First-principles data

Cu₂HfSe₃ (space group P2₁/m) was studied in r2SCAN+rVV10, where its electron mass within layers equals 0.42 m_e, its electron density of states mass equals 1.6 m_e, its effective density of conduction states at 300 K equals 5.2e+19 per cm³, its distance to the next conduction band equals 0.11 eV, its hole mass equals 0.90 m_e and its hole mass within layers equals 0.60 m_e.

Within r2SCAN, half-Heusler LiGaSi (calculated at 600 K) is found to have a frequency below which heat is carried in 100 nm grains (50%) of 89 cm-1 and a frequency below which heat is carried in 100 nm grains (90%) of 165 cm-1.

Substitutional O on the Sb site (OSb) in K₆Na₃GaSb₄ (space group P6₃/mmc) (Wyckoff position 6h (0.48, 0.96, 0.25), at the chemical potential limit most favourable to the defect) was studied in r2SCAN+rVV10 with HSE06 band edges, where its formation energy with Fermi level in mid gap equals 1.66 eV.

Within r2SCAN+U, the (01-12) surface of NiF3 (space group R-3) (ending in F over 2 F, from the bulk band edges) is found to have a surface ionization energy of 9.84 eV.

Within r2SCAN, Cu3Au-type MnNi₃ (calculated at 600 K) is found to have a frequency below which heat is carried (50%) of 162 cm-1 and a frequency below which heat is carried (90%) of 221 cm-1.

Within r2SCAN, Hf6RhSe2 (space group P-62m) is found to have a states at Fermi level with spin-orbit coupling of 0.51 per eV per atom.

La₂Al₃Ge (space group Pmm2) was studied in r2SCAN, where its shear modulus equals 54.2 GPa, its Young's modulus equals 129 GPa, its Poisson ratio equals 0.19, its density equals 4.85 g/cm³, its hydrostatic bulk modulus equals 68.1 GPa and its universal anisotropy index equals 0.29.

itsiite (Ba₂CaSi₄B₂O₁₄) was studied in r2SCAN, where its elastic constant (C11) equals 172 GPa, its elastic constant (C12) equals 78.4 GPa, its elastic constant (C13) equals 52.8 GPa, its elastic constant (C33) equals 144 GPa, its elastic constant (C44) equals 44.7 GPa and its elastic constant (C66) equals 47.7 GPa.